[WC] Ti2CoVSi2 (R3m) (remark: another spin order may be lower): magnetic moment = 1.43 μB/formula unit
[r²SCAN] Mn2NiZnAs2 (C2, monoclinic): total spin moment = 0.00 μB per formula unit
[r²SCAN] Hf4NbOsBi2 (I4/mcm, tetragonal): total magnetization = 0.00 μB per formula unit
[HSE] Hf3ZrO8 (P-1, triclinic): magnetic moment = 0.00 μB per formula unit
[r²SCAN] Mg8Si7PoF48 (P-1, triclinic): total magnetization = 0.00 μB per formula unit
[r²SCAN] Bi6TcO12 (P-1, triclinic): magnetic moment per formula unit = 0.00 μB
[r²SCAN] KTlFe2O4 (R-3, rhombohedral): magnetic moment = 0.00 μB/formula unit
[r²SCAN] Li2PtH6 (Fm-3m, cubic): magnetic moment = 0.00 μB per formula unit
[GGA-PBE] Tb4N2Se3 (C2/m) (remark: 4f moments left out): total magnetic moment per formula unit = 0.00 μB
[PBEsol+U] ZnCuAl4O8 (F-43m, cubic) (remark: another spin order may be lower): magnetic moment per formula unit = 1.00 μB
[GGA-PBEsol] Sc3Zr3MnBiSb (P-6, hexagonal) (remark: doubtful: it relaxed to a cell whose proportions differ from the given one's by over 8%; another spin order may be lower): net moment per formula unit = 1.03 μB
[r²SCAN] Ba3MoN4 (P-421c): net magnetic moment = 0.00 μB/formula unit